{"formula": "CrPd₆Au₂", "sg": "P4₂/mnm", "xc": "r2SCAN", "magnetic moment [μB/formula unit]": 0.00}
{"formula": "B₄N₄Te₃", "sg": "P2", "xc": "r2SCAN", "net magnetic moment [μB per formula unit]": 0.00}
{"formula": "MgP₂N₄", "sg": "I4̄", "xc": "r²SCAN+rVV10", "net moment per formula unit [μB]": 0.00}
{"formula": "B2 VRu", "sg": "Pm-3m", "xc": "PBE", "magnetic moment per formula unit [μB]": 0.59}
{"formula": "MgMnSTe", "sg": "Pmc2₁", "xc": "PBEsol", "remark": "another spin order may be lower", "total magnetic moment [μB/formula unit]": 5.0}
{"formula": "K₂BiCl₅", "sg": "Pnma", "xc": "HSEsol", "magnetic moment [μB/formula unit]": 0.00}
{"formula": "Sr₂MnMoN₄", "sg": "Pmmn", "xc": "r2SCAN", "magnetic moment per formula unit [μB]": 0.00}
{"formula": "Y₃ScO₆", "sg": "R3̄", "xc": "HSE06", "net moment m per formula unit [Bohr magnetons]": 0.00}
{"formula": "Na₄RuO₄", "sg": "I4/m", "xc": "r2SCAN", "magnetic moment [μB/formula unit]": 4.00}
{"formula": "Au₂Cd₃", "sg": "I4/mmm", "xc": "r2SCAN", "magnetic moment [μB/formula unit]": 0.00}
{"formula": "Ni₄ZnO₈", "sg": "R3̄m", "xc": "HSE06", "remark": "other calculations of this phase find no net moment", "total spin moment per formula unit [μB]": 2.00}
{"formula": "trirutile Al₂TeO₆", "xc": "HSE06", "total spin moment [μB/formula unit]": 0.00}
{"formula": "Ca₂Fe₂O₄BrCl", "sg": "Cm", "xc": "HSE06", "remark": "another spin order may be lower", "total magnetic moment per formula unit [μB]": 10.00}
{"formula": "WVS₂Se₂", "sg": "P3m1", "xc": "r2SCAN", "remark": "another spin order may be lower", "magnetic moment per formula unit [μB]": 0.91}
{"formula": "ilmenite-type MnVO₃", "sg": "P1̄", "xc": "r²SCANh", "total spin moment [μB/formula unit]": 0.00}
{"formula": "Pb₄Cu(SO₄)₂(OH)₆", "sg": "P1̄", "xc": "r2SCAN", "net moment m per formula unit [Bohr magnetons]": 1.00}
{"formula": "Pd₂SbTe₃", "sg": "Cm", "xc": "r²SCAN+rVV10", "magnetic moment [μB per formula unit]": 0.00}
{"formula": "Li₅Hg₂As₃Se₁₂", "sg": "I4̄", "xc": "r2SCAN", "net moment m per formula unit [Bohr magnetons]": 0.00}
{"formula": "SrSi₆ON₈", "sg": "Imm2", "xc": "r2SCAN", "total spin moment per formula unit [μB]": 0.00}
{"formula": "CsSrNi₄As₄", "sg": "P4/mmm", "xc": "PBE", "magnetic moment [μB/formula unit]": 0.00}
{"formula": "KBeF3", "sg": "P212121", "xc": "PBE", "net moment m per formula unit [Bohr magnetons]": 0.00}
{"formula": "CsRbFeF₆", "sg": "I4̄m2", "xc": "r²SCAN+U", "magnetic moment [μB per formula unit]": 4.00}
{"formula": "NiGe", "sg": "P4/nmm", "xc": "r2SCAN", "total magnetic moment per formula unit [μB]": 0.00}
{"formula": "MgRh₆As₄", "sg": "P6̄m2", "xc": "r2SCAN", "magnetic moment per formula unit [μB]": 0.00}
{"formula": "VWO₅", "sg": "Pmn2₁", "xc": "r2SCAN", "total spin moment per formula unit [μB]": 0.99}
{"formula": "CoNi₅Cu₄", "sg": "P4/mmm", "xc": "PBEsol+SOC", "remark": "another spin order may be lower", "total magnetic moment [μB/formula unit]": 2.96}
{"formula": "RhHf₇Ti₁₆O₄₈", "sg": "P1", "xc": "r2SCAN", "remark": "the magnetic order is undecided", "magnetic moment per formula unit [μB]": 1.00}
{"formula": "In₂Ga₄O₉", "sg": "C2/m", "xc": "r²SCAN+rVV10", "magnetic moment [μB per formula unit]": 0.00}
{"formula": "RaLa₂Cr₂O₇", "sg": "I4/mmm", "xc": "r²SCAN+U", "magnetic moment [μB/formula unit]": 0.00}
{"formula": "La₁₆Ga₁₆O₄₇S", "sg": "Imm2", "xc": "HSE06", "net magnetic moment [μB per formula unit]": 0.00}
{"formula": "Cu₂CdGeSeS₃", "sg": "Cm", "xc": "r2SCAN", "net magnetic moment [μB per formula unit]": 0.00}
{"formula": "Be4Te3Se", "sg": "I-42m", "xc": "r2SCAN", "total magnetic moment per formula unit [μB]": 0.00}